Computed values

compound  symmetry  theory  result
copper tungsten telluride (Cu3WTe4)  P-43m, #215  r²SCAN+rVV10  density 7.43 g/cm³
CuScOTe  R-3m, #166  r²SCAN  density 6.153 g/cm³; mean distance to the nearest neighbour 2.310 Å; lattice constant a 3.852 Å; lattice constant c 31.76 Å; mean distance from the Te site to its 4 nearest neighbours 2.604 Å
NiBe2B  Pnma  r²SCAN  density 4.64 g/cm³; energy above competing phases 61 meV/atom; cohesive energy 4.84 eV/atom; states at Fermi level 0.35 per eV per atom
manganese iron germanide (Mn3Fe3Ge2)  P-6m2, #187  r²SCAN  density 7.62 g/cm³; energy above competing phases 96 meV/atom; cohesive energy 3.96 eV/atom; states at Fermi level 0.57 per eV per atom
carbon diselenide (CSe2)  Pnma, #62  HSE06+D3  density 2.809 g/cm³; mean distance to the nearest neighbour 1.688 Å; lattice constant a 9.269 Å; lattice constant b 7.167 Å; lattice constant c 6.050 Å; mean distance from the Se site to its first shell of neighbours 1.688 Å
K-Tl compound KTl  P63/mmc, #194  optB86b-vdW  density 5.33 g/cm³; energy above competing phases 36 meV/atom; states at Fermi level 0.25 per eV per atom
ordered Ga0.8Al0.2N  I-4m2, #119  r²SCAN  density 5.57 g/cm³; energy above competing phases 12 meV/atom; cohesive energy 4.71 eV/atom
barium calcium gold phosphide (BaCaAuP)  F-43m, #216  r²SCAN  density 6.264 g/cm³; mean distance to the nearest neighbour 3.268 Å; lattice constant a 7.547 Å; mean distance from the P site to its 8 nearest neighbours 3.268 Å